First-principles data

When FeTaO4 (P42/mnm) is measured, the ordered moment is 2.96 μB (for Fe, 77 K). With DFT-PBEsol, we obtain for FeTaO4 (P2/c) a max. atomic spin moment m_s of 3.969 Bohr magnetons and a structural energy difference relative to the P21/c form of -40.82 meV atom⁻¹.
With DFT-PBEsol, we obtain for a neutral Al vacancy (site 1 of 4) in GaAlAs2 (P3m1) (48-atom cell) a max. atomic spin moment m_s of 0.098 Bohr magnetons.
With DFT-PBE, we obtain for cubic V2Fe21B6 (vanadium iron boride) (Fm-3m, no. 225) a max. atomic spin moment m_s of 2.520 Bohr magnetons.
Experiment gives unstrained K2NiF4 (K2NiF4 type, I4/mmm) an ordered moment of 2 μB (for Ni). With mBJ, we obtain for Ruddlesden–Popper potassium tetrafluoronickelate(II) (+1.5% shear strain between [100] and [001]) a max. atomic spin moment m_s of 1.855 Bohr magnetons.
Calculations on trigonal NaMn7O7F (P3m1, no. 156) with DFT-r2SCAN (remark: not the ground state) yield a max. atomic spin moment m_s of 4.530 Bohr magnetons.
With DFT-PBE, we obtain for orthorhombic Hf-Ni-Al compound HfNi2Al2 (Pbcm, no. 57) a max. atomic spin moment m_s of 0.000 Bohr magnetons.
Calculations on monoclinic Ca3Mn2CrO8 (calcium manganese chromium oxide) (P21, no. 4) with PBE+U yield a max. atomic spin moment m_s of 3.880 Bohr magnetons.
Calculations on rhombohedral AgCrSSe (R3m, no. 160) (+0.5% uniaxial strain along [0001]) with LDA+U yield a max. atomic spin moment m_s of 3.224 Bohr magnetons.
With PBE+U, we obtain for CsAgVF6 (Imma) a max. atomic spin moment m_s of 1.170 Bohr magnetons.
With DFT-r2SCAN, we obtain for B-gadolinia (-1.2% biaxial strain in the (001) plane) a max. atomic spin moment m_s of 6.753 Bohr magnetons.
Calculations on rhombohedral Y4V3SnO14 (yttrium vanadium tin oxide) (R-3m, no. 166) with PBE+U yield a max. atomic spin moment m_s of 1.020 Bohr magnetons.
Calculations on orthorhombic Ba2Fe3AgO6 (barium iron silver oxide) (Fmmm, no. 69) with DFT-r2SCAN yield a max. atomic spin moment m_s of 3.570 Bohr magnetons.